First-principles data

At the r2SCAN, quasi-harmonic to first order level, bismuth titanium oxide (Bi₁₂TiO₂₀) (space group I23) shows a r²SCAN orientation-averaged coefficient of linear thermal expansion at room temperature of 17.2 ×10⁻⁶ K⁻¹, an average linear thermal expansion coefficient from 300 to 1000 K calculated with r2SCAN of 18.0 ×10⁻⁶ K⁻¹, a Grüneisen γ (300 K, r²SCAN) of 1.46 and a thermal pressure coefficient αK_T at room temperature calculated with r²SCAN of 3.12 MPa/K.